Calculations on trigonal Sn4Si3C (P3m1) with PBEsol yield a unit cell volume (8 atoms) of 192.6 Å³. With OFR2, we obtain for tetragonal NbRh2Cu (P4/mmm) a unit cell volume of 55.49 Å³, a number of formula units Z of 1 and a volume per atom of 13.87 Å³. With N12, we obtain for orthorhombic Sr2TaNO3 (Immm) a unit cell volume (14 atoms) of 201.2 Å³ and a volume per atom of 14.37 Å³. Calculations on CuAl3P2Se2 (P-4m2) with HSE06 yield a volume of the unit cell of 169.5 Å³ and a number of formula units Z of 1. With r2SCAN+rVV10, we obtain for orthorhombic SrCaCdAs2 (Cmc2_1) a unit cell volume of 526.2 Å³ and a number of formula units Z of 4. With MACE-MPA-0 (machine-learned potential), we obtain for tetragonal Au2CuIn (P4/mmm) a volume of the unit cell of 70.01 Å³ and a number of formula units Z of 1. With PET-OMAD-S (machine-learned potential), we obtain for orthorhombic TiW (Pmm2) a unit cell volume of 127.1 Å³ and a number of atoms in the cell of 8. With PBEsol, we obtain for tetragonal CsBaTeF (P4/nmm) a cell volume of 262.1 Å³, a number of atoms in the cell of 8 and a volume per atom of 32.76 Å³. Calculations on tetragonal YScInN3 (I4mm) with r2SCAN yield a conventional cell volume (Z = 2) of 156.3 Å³. With r2SCAN, we obtain for Ti2TaGe3 (Pmmm) a conventional cell volume (Z = 1) of 95.56 Å³ and a volume per atom of 15.93 Å³. With LDA, we obtain for hexagonal BiBr3 (P6_322) a unit-cell volume of 253.4 Å³ and a number of formula units Z of 2. Calculations on Na2Sn(OH)6 (R-3) with r2SCAN+rVV10 yield a cell volume (hexagonal axes) of 416.2 Å³ and a number of formula units Z of 3. Calculations on rhombohedral WTe2 (R3m) with LDA yield a volume of the conventional unit cell (hexagonal axes) of 217.3 Å³ and a number of formula units Z of 3. With PBE+D3+SOC, we obtain for trigonal Se (P3_121) (remark: doubtful: it relaxed to a cell whose proportions differ from the given one's by over 8%) a unit cell volume (3 atoms) of 78.15 Å³. With r2SCAN, we obtain for tetragonal MgAg2SnTe4 (I-42m) a unit cell volume (Z = 2) of 538.6 Å³. Calculations on 4H-Ag (P63/mmc) with revPBE yield a cell volume (4 atoms) of 73.73 Å³. Calculations on monoclinic HfTiSn2S8 (C2/m) with PBEsol yield a volume of the conventional unit cell of 527.8 Å³ and a number of formula units Z of 2. With r2SCAN, we obtain for orthorhombic ordered CdS0.25Te0.75 (Amm2) a conventional cell volume of 521.5 Å³ and a number of atoms in the cell of 16. Calculations on zabuyelite (Li2CO3) with r2SCAN yield a unit cell volume of 232.3 Å³ and a number of formula units Z of 4. Calculations on AgAl3 (P2/c) with PET-OMAD-S (machine-learned potential) yield a conventional cell volume of 130.3 Å³ and a number of formula units Z of 2. With optB86b-vdW, we obtain for orthorhombic HfTaW4 (Cmmm) a volume of the conventional unit cell (Z = 2) of 202.7 Å³. With HISS, we obtain for Ti4VMo (Amm2) a volume of the conventional unit cell of 193.8 Å³, a number of atoms in the cell of 12 and a volume per atom of 16.15 Å³. With PET-OMAD-S (machine-learned potential), we obtain for monoclinic Cd6SeSTe4 (C2) a unit cell volume of 670.8 Å³, a number of atoms in the cell of 24 and a volume per atom of 27.95 Å³. Calculations on anti-ThCr2Si2-type Gd2BiO2 with PET-OMat-S (machine-learned potential) yield a unit cell volume (10 atoms) of 213.5 Å³. With PBEsol, we obtain for orthorhombic La2CoPtGe4 (Amm2) a unit cell volume (Z = 2) of 313.9 Å³. Calculations on rhombohedral BaMnS2O8 (R-3) with PBEsol yield a unit-cell volume (hexagonal axes) of 462.7 Å³, a number of formula units Z of 3 and a volume per atom of 12.85 Å³. With PBEsol, we obtain for KLaZr2O6 (Amm2) a volume of the conventional unit cell (Z = 2) of 280.3 Å³. Calculations on NbNi2In (P4/mmm) with r2SCAN yield a volume of the conventional unit cell (4 atoms) of 60.28 Å³ and a volume per atom of 15.07 Å³. With MACE-MPA-0 (machine-learned potential), we obtain for Pb2HfSnO6 (I4mm) a unit cell volume (20 atoms) of 287.7 Å³. With r2SCANh, we obtain for monoclinic CuNb3O8 (P2_1/c) a unit cell volume of 554.9 Å³ and a number of atoms in the cell of 48. Calculations on tetragonal BaGa4Al3 (P4/mmm) with SG4 yield a volume of the unit cell (8 atoms) of 168.2 Å³. Calculations on monoclinic In3PAsBi (Pm) with SevenNet-0 (machine-learned potential) yield a cell volume V of 381.2 Å³ and a number of formula units Z of 2.